Simulation summary

We ran r2SCAN shifted to the HSE06 gap on EuNaGeO4 [Pnma] and found that its lowest photon energy with direct absorption coefficient α_dir ≥ 1 μm⁻¹ is 3.68 eV, its computed E_onset − E_g is 0.13 eV, its lowest photon energy with direct absorption coefficient α_dir ≥ 10 μm⁻¹ is 3.74 eV, its coefficient of direct absorption for 589 nm light is 0.00 per μm and its η_max of an ideal 0.5 μm thick solar cell (direct transitions only) is 0.7 %.